When VCo<sub>8</sub>Al<sub>7</sub> (space group No. 221) is calculated with r²SCAN, the total spin moment per formula unit is 0.00 μB. When Ba<sub>2</sub>MnTaO<sub>6</sub> (space group No. 139) is calculated with r2SCAN+U, the total spin moment is 0.00 μB per formula unit. When Cs3NaPu2Br9 (space group P-3m1, no. 164) is calculated with r2SCAN+rVV10, the magnetic moment per formula unit is 11.00 μB. When IrCo<sub>2</sub>NiAl<sub>4</sub> (space group No. 166) is calculated with MS-B86bl (remark: other calculations of this phase find no net moment), the magnetic moment is 1.73 μB/formula unit. We ran r2SCAN+rVV10 on Li<sub>3</sub>TlCl<sub>6</sub> (space group No. 146) and found that its total spin moment per formula unit is 0.00 μB. When dinickel trioxide (space group No. 63) is calculated with AM05 (remark: another spin order may be lower), the total spin moment is 1.78 μB/formula unit. We ran LDA on Fe<sub>2</sub>CoNi (space group No. 123) and found that its magnetic moment is 5.35 μB/formula unit. We ran r²SCAN on Fe<sub>4</sub>Al<sub>3</sub>Si (space group No. 139) and found that its total magnetic moment is 0.00 μB/formula unit. We ran mBEEF on HfVSn2S8 (space group P3m1) (remark: another spin order may be lower) and found that its net magnetic moment is 1.00 μB/formula unit. When PtZnP<sub>6</sub> (space group No. 201) is calculated with HSE06, the net magnetic moment is 0.00 μB per formula unit. When CoPd<sub>2</sub>Pt<sub>2</sub>Ni<sub>4</sub> (space group No. 44) is calculated with r²SCAN (remark: another spin order may be lower), the net magnetisation per formula unit is 6.73 μB. When Fe<sub>2</sub>UO<sub>6</sub> (space group No. 163) is calculated with r²SCAN, the magnetic moment is 0.00 μB per formula unit.